{"compound": "orthorhombic NaCaMnO4", "space_group": "Imma, #74", "method": "r²SCAN+U", "unit-cell volume (28 atoms) [Å³]": 351.1, "volume per atom [Å³]": 12.54}
{"compound": "hcp Pt", "method": "GFN1-xTB (tight binding)", "remark": "doubtful: it relaxed to a cell whose proportions differ from the given one's by over 8%", "unit cell volume [Å³]": 35.31, "number of atoms in the cell": 2, "volume per atom [Å³]": 17.65}
{"compound": "Pt2SSe3", "space_group": "P1", "method": "PBE+D3(BJ)", "unit cell volume (6 atoms) [Å³]": 115.1}
{"compound": "tetragonal CaAu4Cd2", "space_group": "I4/mmm, #139", "method": "r2SCAN", "cell volume V [Å³]": 284.2, "number of atoms in the cell": 14, "volume per atom [Å³]": 20.30}